With r²SCAN, we obtain for cubic intermetallic Sc6Ni7Al16 in Fm-3m a square root of the per-axis mean-square displacement (MSD) of Sc at 0 K of 0.046 Å, a square root of the per-axis mean-square displacement (MSD) of Ni at 0 K of 0.044 Å and a square root of the per-axis mean-square displacement (MSD) of Al at 0 K of 0.049 Å.
With r²SCAN, we obtain for LaPtAlO6 in P312 a square root of the per-axis mean-square displacement (MSD) of La at 0 K of 0.038 Å, a square root of the per-axis mean-square displacement (MSD) of Pt at 0 K of 0.027 Å, a square root of the per-axis mean-square displacement (MSD) of Al at 0 K of 0.046 Å and a square root of the per-axis mean-square displacement (MSD) of O at 0 K of 0.057 Å.
With r²SCAN, we obtain for monoclinic Zn3(AsO4)2 in P2_1/c a square root of the per-axis mean-square displacement (MSD) of Zn at 0 K of 0.044 Å, a square root of the per-axis mean-square displacement (MSD) of As at 0 K of 0.035 Å and a square root of the per-axis mean-square displacement (MSD) of O at 0 K of 0.060 Å.
Calculations on hexagonal KZnBe3F9 (potassium zinc beryllium fluoride) in P-6c2 with r²SCAN yield a square root of the per-axis mean-square displacement (MSD) of K at 0 K of 0.067 Å, a square root of the per-axis mean-square displacement (MSD) of Zn at 0 K of 0.044 Å, a square root of the per-axis mean-square displacement (MSD) of Be at 0 K of 0.062 Å and a square root of the per-axis mean-square displacement (MSD) of F at 0 K of 0.068 Å.